Computed values

| Compound | Space group | Functional | Result |
|---|---|---|---|
| Y7MoSi8O28 | P1 | r²SCAN | unit cell volume 557.0 Å³; number of atoms in the cell 44 |
| Ba3Fe2O5 | Immm | r2SCAN+U | cell volume V 337.0 Å³; number of formula units Z 2 |
| CuMnVS4 | P-42c | r²SCAN | volume of the unit cell (14 atoms) 352.8 Å³ |
| CuAuZnGeSe4 | I-4 | HSE06 | volume of the unit cell (16 atoms) 374.4 Å³; volume per atom 23.40 Å³ |
| TaSe4 | P4/mcc | PBE | volume of the unit cell 233.6 Å³; number of atoms in the cell 10; volume per atom 23.36 Å³ |
| LaCN2F | P21/m | r²SCAN | cell volume (Z = 2) 134.8 Å³ |
| ordered Si0.25Ge0.75 | P-6m2 | GFN1-xTB (tight binding) | conventional cell volume (8 atoms) 189.7 Å³; volume per atom 23.71 Å³ |
| Ca2TiSnO6 | P4/mmm | PBEsol | volume of the conventional unit cell (Z = 1) 122.5 Å³ |
| Al2AsSb | R3m | PBE | volume of the unit cell (hexagonal axes) 321.2 Å³; number of formula units Z 3 |
| TaPt5 | C2/m | EAM (force field) | unit-cell volume 186.5 Å³; number of atoms in the cell 12; volume per atom 15.54 Å³ |
| VWN | Imma | r²SCAN | unit cell volume 134.8 Å³; number of formula units Z 4 |
| Zr10Al3Sb3 | P-62m | r²SCAN | unit-cell volume (Z = 1) 347.0 Å³ |
| NbW3 | Cmmm | SevenNet-0 (machine-learned potential) | unit cell volume 134.1 Å³; number of atoms in the cell 8 |
| ilmenite NaNbO3 | - | PBEsol | volume of the unit cell (hexagonal axes, 30 atoms) 384.2 Å³ |
| BaTaO2N | P4/mmm | r2SCAN+rVV10 | unit cell volume (Z = 1) 68.50 Å³; volume per atom 13.70 Å³ |
| PdAuZn | I4mm | HSE06 | unit cell volume (6 atoms) 92.35 Å³ |
| CeNiSb2 | P21/m | r²SCAN | unit cell volume (8 atoms) 189.7 Å³ |
| CeTiGe | I4/mmm | r²SCAN | unit cell volume (Z = 4) 274.8 Å³ |
| PtNi3 | I4/mmm | PET-OMat-S (machine-learned potential) | cell volume (Z = 4) 193.7 Å³; volume per atom 12.11 Å³ |
| Rb2ZnP2Se6 | P-1 | r2SCAN+rVV10 | unit-cell volume (22 atoms) 627.2 Å³; volume per atom 28.51 Å³ |
| InGaSSe | P63mc | PBE+D3(BJ) | conventional cell volume 202.1 Å³; number of formula units Z 2 |
| PtSn4 | Ccce | PBEsol | volume of the unit cell (20 atoms) 466.4 Å³ |
| MoO3 | P4/nmm | CHGNet 0.3.0 (machine-learned potential) | cell volume 119.8 Å³; number of atoms in the cell 8; volume per atom 14.98 Å³ |
| Sr10MnRu4O20 | I4/mmm | r²SCAN | unit cell volume 950.6 Å³; number of atoms in the cell 70 |
| TiMn2Rh | P4mm | r²SCAN | conventional cell volume (Z = 2) 116.6 Å³ |
| Al2O2ClF | P21/m | r2SCAN+rVV10 | unit-cell volume (Z = 2) 154.3 Å³; volume per atom 12.86 Å³ |
| MgTiO3 | P4mm | SevenNet-l3i5+D3(BJ) (machine-learned potential) | unit-cell volume (5 atoms) 62.27 Å³ |
| Ti6Nb2MoNi3 | Cmmm | PET-OMat-S (machine-learned potential) | unit cell volume 366.8 Å³; number of formula units Z 2 |
| ordered SnHf0.5Ti0.5O3 | I4mm | PET-OMat-S (machine-learned potential) | cell volume V (20 atoms) 281.0 Å³ |
| TiO2 | Pnma | r²SCAN | volume of the unit cell (12 atoms) 200.0 Å³; volume per atom 16.67 Å³ |
| rock salt YAs | - | PBEsol | conventional cell volume 189.8 Å³; number of atoms in the cell 8 |
| MoNbTi2O8 | C2/m | optB88-vdW | cell volume (24 atoms) 268.5 Å³; volume per atom 11.19 Å³ |